DFT results

At the r2SCAN+rVV10 level, InPt2Te3 (space group P-3m1, No. 164) shows an electric field gradient V_zz at In of -2.15 ×10²¹ V/m², an asymmetry parameter of the electric field gradient at In of 0.00, a magnitude of C_Q(In) of 40.1 MHz, a position of the highest-frequency peak in the indium NQR spectrum of 6.68 MHz, an electric field gradient V_zz at Te of -8.00 ×10²¹ V/m² and an asymmetry parameter of the electric field gradient at Te of 0.73. According to PBEsol, InAg5F8 (space group C2/m, No. 12) has a B_0 of 42 GPa. According to PET-MAD-S 1.6 (machine-learned potential), GaInZn2Ag4 (space group Cmmm, No. 65) (+1.5% uniaxial strain parallel to [001]) has a V/N of 17 A^3/atom. According to PBEsol, SnCd2Se3S (space group Cm, No. 8) (+3.6% [001] uniaxial strain, lateral dimensions fixed) has an average electron effective mass of 0.15 m0. According to r2SCAN shifted to the HSE06 gap, LBO (LiB3O5) (space group Pna21) has a real part of the refractive index for E ∥ a at 589 nm of 1.58, a n_b(589 nm) of 1.62 and a RI at 589 nm (along c) of 1.60. Experimentally, LiB3O5 (Pna21) has a refractive index of 1.6053 (single crystal, at 1079 nm, biaxial crystal). At the r2SCAN level, CuErS2 (space group Pnma, No. 62) shows a conduction-band Fröhlich electron–phonon coupling constant of 1.40, an E_b (electron polaron) of 47 meV, a polaron mass for electrons of 1.0 m0, a hole Fröhlich coupling constant of 1.41, a polaron binding energy E_p (holes) of 47 meV and an average longitudinal optical (LO) phonon energy of 33 meV. According to HSE06, Co3Cu5Sr4Ba4O24 (space group P1, No. 1) has a largest unsigned sphere-projected magnetic moment among cobalt sites of 2.69 μ_B, a largest unsigned sphere-projected magnetic moment among copper sites of 0.83 μ_B and a largest unsigned sphere-projected magnetic moment among oxygen sites of 0.55 μ_B. At the r2SCAN level, Al4ZnFe7 (space group P-3m1, No. 164) shows a magnetic moment per atom of 1.4 μ_B/atom. At the HSE06 level, ferroelectric lithium tantalate shows a calculated band gap E_g of 5.4 eV. In experiments on it, the band gap is 4.7 eV. At the HSE06 level, PtGdF7 (space group P2_1/c, No. 14) shows a calculated band gap E_g of 4.7 eV. According to r2SCAN with HSE06 band edges, a lithium dopant on a magnesium site (LiMg) in low cordierite Al4Mg2Si5O18 (under the most favorable growth conditions for the defect) (remark: further charges may be stable) has a formation energy at the VBM for charge state 0 of 1.97 eV and a formation energy at the VBM for charge state -1 of 3.83 eV. At the r2SCAN+U level, Fe2SiO4 (space group Pnma) (at 600 K) shows a median group speed of heat-carrying modes in the direction of best heat conduction of 2.5 km/s and a median lifetime of the phonons responsible for heat conduction along the easiest heat-flow direction of 1.4 ps. At the r2SCAN+rVV10 level, Sc2CI2 (space group P-3m1) shows an in-plane (ab) hole effective mass of 0.35 m0 and a hole mass parallel to the c-axis of 2.9 m0. At the r2SCAN level, AlGaY (space group Pnma, No. 62) (remark: metallic, and in good metals electrons carry most of the heat) shows a bulk-to-shear modulus ratio of 1.47, a longitudinal speed of sound of 5.58 km/s, a transverse acoustic velocity of 3.34 km/s, a mean acoustic wave velocity of 3.69 km/s, a Debye temp. of 402 K and a minimum phonon thermal conductivity of 0.91 W/mK. At the HSE06 level, a lanthanum dopant on a hafnium site next to an yttrium dopant on a hafnium site (LaHf–YHf) in hafnon (hafnium silicate) shows a net spin magnetic moment m_s at defect charge 0 of 2 μ_B, a net spin magnetic moment m_s at defect charge -1 of 1 μ_B and a net spin magnetic moment m_s at defect charge -2 of 0 μ_B. At the r2SCAN+U shifted to the HSE06 gap level, Ac3CeK4O8 (space group R-3m, No. 166) shows a calculated optical absorption onset relative to E_g of 1.46 eV, an absorption threshold for vertical transitions at α = 10 μm⁻¹ of 5.93 eV, a direct optical absorption coefficient α at λ = 589 nm of 0.00 per μm and a η_max of an ideal 0.5 μm thick solar cell (direct transitions only) of 1.9 %.